DFT results

When monoclinic AgAu2FrK2Sb2 [#12] is calculated with TASK, the conduction-band effective mass is 0.28 m0. When tetragonal ordered BeTe0.5Se0.5 [#122] is calculated with DFT (r2SCAN), the conduction-band effective mass is 0.37 m0. We ran DFT (r2SCAN) on CsScH2As2O8 [P21/c] and found that its conduction-band effective mass is 0.57 m0. When monoclinic ClF4Ge2IK2 [#6] is calculated with DFT (PBEsol) (remark: doubtful), the conduction-band effective mass is 0.47 m0. We ran TASK on triclinic Ag2AlGaSe6Zn2 [#1] and found that its conduction-band effective mass is 0.19 m0. We ran r2SCAN+rVV10 on Rb3NaAu2As2 [Pm] and found that its conduction-band effective mass is 0.34 m0. When trigonal Pb6S3Se2Te [#156] is calculated with hybrid DFT (HSE06), the conduction-band effective mass is 0.30 m0. We ran r2SCAN+rVV10 on rhombohedral NaSbSn3Te5 [#160] and found that its conduction-band effective mass is 0.26 m0. When cubic H6MnNaSr [#216] is calculated with DFT (r2SCAN), the conduction-band effective mass is 3.40 m0. We ran DFT (r2SCAN) on rhombohedral O12Sm6Tc [#148] and found that its conduction-band effective mass is 6.30 m0. We ran DFT (LDA) on monoclinic Br6Hg3Se2Sn [#12] and found that its conduction-band effective mass is 0.63 m0. When cubic AlS8V4 [#216] is calculated with hybrid DFT (HSE06), the conduction-band effective mass is 0.67 m0. We ran LAK on orthorhombic Ag2Se2SiTe [#36] and found that its conduction-band effective mass is 0.16 m0. When rhombohedral FH4Na5 [#166] ((0001)-plane biaxial strain: -1%) is calculated with mBJ, the conduction-band effective mass is 0.66 m0. When monoclinic Li2NpPuS4 [#10] is calculated with DFT (r2SCAN), the conduction-band effective mass is 8.90 m0. We ran r2SCAN+rVV10 on C7H7ClCoN2O4 [C2/c] and found that its conduction-band effective mass is 11.00 m0. We ran rVV10 on LiH2I [Pmmn] and found that its conduction-band effective mass is 0.73 m0. We ran r2SCAN+rVV10 on monoclinic PrRb3Sm2Te6 [#12] and found that its conduction-band effective mass is 0.49 m0. When trigonal K2O7Sn2Ti2 [#164] is calculated with DFT (r2SCAN), the conduction-band effective mass is 1.20 m0. We ran r2SCAN+rVV10 on SrSc2Te4 [Cmcm] and found that its conduction-band effective mass is 0.54 m0. When rhombohedral BrF6Li [#166] is calculated with rSCAN, the conduction-band effective mass is 2.77 m0. We ran DFT (r2SCAN) on orthorhombic S5Sr2TeZn [#36] and found that its conduction-band effective mass is 0.37 m0. We ran r2SCAN+D3(BJ) on tetragonal AlAs2GaO8 [#119] and found that its conduction-band effective mass is 0.30 m0. We ran rVV10 on CaClI [C2/m] (remark: doubtful) and found that its conduction-band effective mass is 0.78 m0.